{"compound": "ZnCuPt2", "space_group": "Fm-3m", "method": "r2SCAN", "cell volume (16 atoms) [Å³]": 219.2}
{"compound": "SnMg2Se4", "space_group": "I-42m", "method": "HSE06", "volume of the conventional unit cell [Å³]": 406.8, "number of atoms in the cell": 14, "volume per atom [Å³]": 29.06}
{"compound": "SnMg6SSe6", "space_group": "R3m", "method": "r2SCAN", "cell volume V (hexagonal axes) [Å³]": 885.5, "number of formula units Z": 3, "volume per atom [Å³]": 21.08}
{"compound": "LaHI2", "space_group": "Cmcm", "method": "HSE06+D3", "unit cell volume [Å³]": 488.1, "number of formula units Z": 4}
{"compound": "AlMoN2", "space_group": "P-3m1", "method": "PBEsol", "unit cell volume (Z = 1) [Å³]": 36.43}
{"compound": "CoRu", "space_group": "P3m1", "method": "r2SCAN", "remark": "doubtful", "unit cell volume (8 atoms) [Å³]": 98.33, "volume per atom [Å³]": 12.29}
{"compound": "ZnHg5Se2Te4", "space_group": "P3m1", "method": "r2SCAN", "unit cell volume [Å³]": 388.2, "number of atoms in the cell": 12}
{"compound": "Hg2Nb2O7", "space_group": "P41212", "method": "r2SCAN", "unit cell volume (44 atoms) [Å³]": 576.8, "volume per atom [Å³]": 13.11}
{"compound": "VAlZr6Hf4N12", "space_group": "C2", "method": "PBEsol", "unit cell volume [Å³]": 537.6, "number of formula units Z": 2}
{"compound": "Cu9NiPt2", "space_group": "P-3m1", "method": "SevenNet-0 (machine-learned potential)", "volume of the conventional unit cell [Å³]": 149.3, "number of atoms in the cell": 12}
{"compound": "Ca2Pt4AuGa3", "space_group": "P-4m2", "method": "r2SCAN", "unit cell volume [Å³]": 189.2, "number of formula units Z": 1}
{"compound": "Co2PdAl3", "space_group": "P-3m1", "method": "vdW-DF2", "conventional cell volume [Å³]": 80.03, "number of formula units Z": 1}
{"compound": "Zn2GeO4", "space_group": "Cmmm", "method": "r2SCAN-L", "cell volume [Å³]": 147.9, "number of formula units Z": 2}
{"compound": "ZrMo2CN2", "space_group": "I4/mmm", "method": "HSE06", "volume of the conventional unit cell (12 atoms) [Å³]": 128.9, "volume per atom [Å³]": 10.74}
{"compound": "Cu8Ti4Gd", "space_group": "I4/mmm", "method": "PBE+U", "unit cell volume [Å³]": 389.7, "number of formula units Z": 2}
{"compound": "monoclinic MnLi2O3", "method": "LDA", "unit cell volume [Å³]": 186.8, "number of formula units Z": 4}
{"compound": "Ca3SrO4", "space_group": "Cmmm", "method": "rigid-ion Morse (force field)", "unit cell volume (16 atoms) [Å³]": 230.6, "volume per atom [Å³]": 14.41}
{"compound": "Bi2Ba2O5", "space_group": "P21/c", "method": "HSE06", "unit cell volume [Å³]": 343.9, "number of atoms in the cell": 18, "volume per atom [Å³]": 19.10}
{"compound": "GaAl(H2S)BrCl5·H2O", "space_group": "P1", "method": "r2SCAN+rVV10", "unit cell volume [Å³]": 293.6, "number of atoms in the cell": 14, "volume per atom [Å³]": 20.97}
{"compound": "Pt4Ir2OsNi2Co", "space_group": "P4/mmm", "method": "r2SCAN", "unit cell volume (10 atoms) [Å³]": 137.1}
{"compound": "AgSbF6", "space_group": "Ia-3", "method": "r2SCAN", "unit cell volume (64 atoms) [Å³]": 918.4}
{"compound": "AlNiLa2O6", "space_group": "R-3", "method": "r2SCAN", "unit-cell volume (hexagonal axes) [Å³]": 333.9, "number of formula units Z": 3}
{"compound": "NaMnF3", "space_group": "Fddd", "method": "r2SCAN+U", "cell volume V [Å³]": 1176, "number of formula units Z": 16, "volume per atom [Å³]": 14.70}
{"compound": "Cs3TaS4", "space_group": "Cmc21", "method": "r2SCAN", "unit cell volume (Z = 4) [Å³]": 1201}